| compound | space group | case | method | transverse speed of sound in a polycrystal [km/s] | elastic Debye temperature [K] |
|---|---|---|---|---|---|
| Rb4ZrTiP4 | I222 | - | DFT (PBEsol) | 1.679 | 176.3 |
| BaAsPN4 | Cc | - | DFT (PBEsol) | 3.394 | 463.7 |
| InAl3SbAs3 | P3m1 | - | r2SCAN meta-GGA | 2.853 | 319.8 |
| TaNbCo4B4 | Cmmm | - | PET-OMat-S (machine-learned potential) | 4.070 | 631.9 |
| IrY2Si | Amm2 | - | HISS | 2.269 | 270.5 |
| Hf3ZrO8 | P1 | - | DFT (PBEsol) | 3.284 | 483.1 |
| NiCuSrP2 | F222 | F222 order | PET-OMat-S (machine-learned potential) | 3.230 | 422.6 |
| MnSiAl | P4_2/mmc | - | DFT (PBEsol) | 4.451 | 608.5 |
| C4Nb5Mo3 | Cm | - | PET-MAD-S 1.6 (machine-learned potential) | 3.405 | 476.7 |
| ordered Cs0.5K1.5AgAs | Pm | - | HSE06 hybrid DFT | 1.490 | 155.5 |
| PbSnTl2S3 | Cm | - | DFT (PBEsol) | 1.489 | 165.7 |
| Sc4PS3 | Pm-3m | - | PET-OMAD-S (machine-learned potential) | 4.096 | 523.9 |